Q: What does DFT-HSE06 give for the (110) face of Ag3Hf2F14 in P-1 (F-terminated, with Ag beneath, from the bulk band edges)?
A: The surface electron affinity χ is 6.4 eV.

Task: estimate the r²SCAN+rVV10 result for Rb2Ta3Cl9 in C2/m.
Answer: theoretical band gap 1.5 eV